DFT results

Formula	Space group	System	Functional	Remark	Result
Na2TlPO4	I-42m	-	PBEsol	doubtful	lowest zone-center optical phonon frequency (negative if imaginary) 26.23 cm-1
Cr3S2	I4/mmm	-	HSE06+D3(BJ)	-	lowest zone-center optical phonon frequency (negative if imaginary) 112.4 cm-1
platinum ditelluride	P-3m1, No. 164	shear strain of +0.75% between the [1-100] and [11-20] directions	HSE06	-	lowest zone-center optical phonon frequency (negative if imaginary) 115.5 cm-1
Bi2CsNa3Rb2	R-3m, No. 166	-	MACE-MPA-0 (machine-learned potential)	-	lowest zone-center optical phonon frequency (negative if imaginary) 23.12 cm-1
chalcopyrite BCuSe2	-	-	PBEsol	-	lowest zone-center optical phonon frequency (negative if imaginary) 74.76 cm-1; direction-averaged optical dielectric constant 9.951; n_∞ (orientational average) 3.155
GeMgO8P2	C2/m, No. 12	-	r2SCAN+D3(BJ)-ATM	-	lowest zone-center optical phonon frequency (negative if imaginary) 165.5 cm-1; direction-averaged optical dielectric constant 2.917; n_∞ (orientational average) 1.708
ScHfRuPt	F-43m	-	HSE06	-	lowest zone-center optical phonon frequency (negative if imaginary) 111.3 cm-1
YNaSe2	P-3m1	-	PBEsol	-	lowest zone-center optical phonon frequency (negative if imaginary) 97.28 cm-1; average κ_L at 300 K 3.378 W/m·K; 300 K lattice thermal conductivity (LTC) transverse to the c axis 4.388 W/m·K; κ_L,c(300 K) 1.358 W/m·K; directionally averaged lattice thermal conductivity at 300 K without isotope scattering 3.426 W/m·K
cadmium diarsenide	I4_122, No. 98	+1.6% uniaxial deformation along [001], cell otherwise fixed	r²SCAN	-	lowest zone-center optical phonon frequency (negative if imaginary) 52.08 cm-1
GeLi2N2	I4/mmm, No. 139	-	AM05	-	lowest zone-center optical phonon frequency (negative if imaginary) 164.5 cm-1
δ-NOTa	-	ε_biax = -4.5% in the (001) plane, all other strains zero	PBEsol	-	lowest zone-center optical phonon frequency (negative if imaginary) -123.1 cm-1
NaScGeBr3Cl3	P1	-	r²SCAN	-	lowest zone-center optical phonon frequency (negative if imaginary) 35.60 cm-1; direction-averaged optical dielectric constant 3.763; n_∞ (orientational average) 1.940
cubic antiperovskite Ca3GeO	Pm-3m, No. 221	-	SevenNet-0 (machine-learned potential)	-	lowest zone-center optical phonon frequency (negative if imaginary) 86.70 cm-1
ordered Sn0.6Si0.3Ge0.1	R3m, No. 160	under 6 GPa	PBEsol	-	lowest zone-center optical phonon frequency (negative if imaginary) 20.59 cm-1
lithium thioantimonate	P-43m, No. 215	-	PBEsol	-	lowest zone-center optical phonon frequency (negative if imaginary) 113.8 cm-1; birefringence (n_e − n_o) 0.000
Al2CdZn4	C2/m, No. 12	-	PET-OMAD-S (machine-learned potential)	-	lowest zone-center optical phonon frequency (negative if imaginary) 20.01 cm-1
CHf2N2Ti	Imm2, No. 44	-	SevenNet-l3i5 (machine-learned potential)	-	lowest zone-center optical phonon frequency (negative if imaginary) 114.3 cm-1
ZrIrZnIn	F-43m	+2% uniaxial strain along [110]	PBEsol	-	lowest zone-center optical phonon frequency (negative if imaginary) 97.94 cm-1
Ag2In	Cmcm	+0.75% biaxial strain in the (001) plane	HSE06	-	lowest zone-center optical phonon frequency (negative if imaginary) 60.89 cm-1
LiRuSiTa	F-43m, No. 216	-	PET-MAD-S 1.6+D3(BJ) (machine-learned potential)	-	lowest zone-center optical phonon frequency (negative if imaginary) 203.0 cm-1; average κ_L at 300 K 19.53 W/m·K; directionally averaged lattice thermal conductivity at 300 K without isotope scattering 19.88 W/m·K
NaSSeY	Cmmm, No. 65	-	HSE06	-	lowest zone-center optical phonon frequency (negative if imaginary) 48.88 cm-1
Ag3Cu	P4/nmm	-	EAM (force field)	-	lowest zone-center optical phonon frequency (negative if imaginary) 46.16 cm-1
STe2Zn3	P6_3mc, No. 186	-	PET-OMAD-S (machine-learned potential)	-	lowest zone-center optical phonon frequency (negative if imaginary) 26.98 cm-1; average κ_L at 300 K 6.447 W/m·K; 300 K lattice thermal conductivity (LTC) transverse to the c axis 6.665 W/m·K; κ_L,c(300 K) 6.011 W/m·K; directionally averaged lattice thermal conductivity at 300 K without isotope scattering 6.658 W/m·K
GePbSeTe	R3m, No. 160	-	PBEsol	-	lowest zone-center optical phonon frequency (negative if imaginary) 58.17 cm-1